Computed values

Formula & Space group & Theory & Calculated energy band gap [eV] \\
\hline
Al$_5$B$_2$P$_2$N$_5$ & R3m, No. 160 & hybrid DFT (HSE06) & 0.00 \\